First-principles data

LiZnPS<sub>4</sub> (I-4) (under 1.5 GPa) was studied in PET-MAD-S 1.6+D3(BJ) (machine-learned potential), where its mean lattice thermal conductivity at 300 K equals 5.101 W/(m K), its lattice thermal conductivity across the c axis at 300 K equals 4.579 W/(m K), its lattice thermal conductivity along the c axis at 300 K equals 6.145 W/(m K) and its mean lattice thermal conductivity at 300 K with a single isotope of each element equals 5.162 W/(m K).
Within GGA-PBE, LiSrBiTe (I4/mmm) (wavelength: 633, thickness: 10) is found to have a yellowness b* of -7, a chroma C* of 18, a share of sunlight that a flat surface absorbs of 50 %, a transmittance of daylight through a film 10 nm thick of 73 %, a width of the hyperbolic range of photon energy of 1.60 eV and a contrast of the reflectance between polarisations at 633 nm of 11 points.
Within r2SCAN+U, Ba2OsMoO6 (Fm-3m, #225) is found to have a density of 8.10 g/cm³ and an energy above competing phases of 47 meV/atom.
AgCuAl2 (P3m1) was studied in EAM (force field) (remark: doubtful: it relaxed to a cell whose proportions differ from the given one's by over 8%; without LO-TO splitting), where its highest zone-center phonon frequency equals 278 cm⁻¹.
Within r²SCAN, rock-salt TiN (Fm-3m) (at 4.5 GPa) is found to have an electron-phonon coupling constant λ of 0.730 and an electrons' mean free path at 300 K of 3.974 nm.
Within r2SCAN+rVV10, PbThTe (I4/mmm) is found to have a volume of 30 Å³ per atom.
Within MS2, the (110) surface of Sc3InAlN5 (I4mm) (6.7 Å film) (remark: doubtful: it includes the strain energy of another functional's geometry) is found to have a surface energy of 1.1 J/m².
KNa<sub>3</sub>WO<sub>5</sub> (C2/m) was studied in r2SCAN+rVV10, where its density equals 4.29 g/cm³, its energy above competing phases equals 8 meV/atom and its cohesive energy equals 4.88 eV/atom.